Q: What does r2SCAN meta-GGA give for Sr$_{4}$Zr$_{4}$O$_{11}$ [Pm, monoclinic]?
A: The mean electronic permittivity is 6.63.

Q: What does r2SCAN+rVV10 give for a film of cubic NaCl(100) on orthorhombic BaNb$_{2}$O$_{6}$(021)?
A: The work of separation is 0.37 J/m², the shortest distance across is 2.31 Å and the interface dipole is 0.41 eV.

Task: estimate the r2SCAN meta-GGA result for PbSnSSe [R-3m] (-1% biaxial strain in the (0001) plane).
Answer: energy relative to the unstrained cell 1.375 meV/atom and mean in-plane stress, positive in tension -0.823 GPa

Task: estimate the SCAN+rVV10 result for Ga$_{3}$Al$_{3}$N$_{4}$As$_{2}$ [P3m1, trigonal].
Answer: density of states within about 0.4 eV of the Fermi level 0.096 states/eV per atom

Task: estimate the HSE06 hybrid DFT result for Zn2TeSe [R3m].
Answer: net magnetic moment 0.00 μB per atom

Q: What does r2SCAN+D3(BJ) give for PtNO$_{2}$F$_{6}$ [Cmmm, orthorhombic] (at p = 6 GPa)?
A: The reflectance at 589 nm is 14.46 %, the refractive index at 589 nm is 2.121, the extinction coefficient at 589 nm is 0.422, the refractive index at 193 nm is 2.238 and the extinction coefficient at 193 nm is 0.745.

Q: What does r2SCAN meta-GGA give for TiCuAu$_{2}$ [Pmmm, orthorhombic]?
A: The quadrupole coupling size (Cu) is 4.37 MHz and the highest NQR line (Cu) is 2.26 MHz.

Task: estimate the r2SCAN meta-GGA result for Y$_{2}$BeO$_{4}$ [P2$_{1}$/c, monoclinic].
Answer: density 5.37 g/cm³, energy above competing phases 64 meV/atom and cohesive energy 6.90 eV/atom